First-principles data

[r2SCAN] Sc4AuGeC2 in P-6m2, #187: optical absorption per unit volume of a small spherical particle in water between 400 and 700 nm = 17 μm²/μm³, optical absorption per unit volume of a small spherical particle in water between 700 and 1350 nm = 5.6 μm²/μm³
[r2SCAN] Lu2Au in Pnma, #62: formation energy per atom = -0.7 eV atom⁻¹
[LDA] Zr2PtS6 in P-3m1, #164, +3% axial strain along [1-100] at fixed cross-section: E(ε) − E(0) = 8.931 meV per atom, uniaxial normal stress (compression negative) = 4.744 GPa
[r2SCAN] Cr2RuN in R3m: R(450 nm) = 60 %, R(550 nm) = 62 %, R(633 nm) = 63 %, R(650 nm) = 63 %